{"formula": "monoclinic TiTaSi4", "sg": "Pm, no. 6", "xc": "PET-OMat-S (machine-learned potential)", "unit cell volume [Å³]": 88.08, "number of atoms in the cell": 6}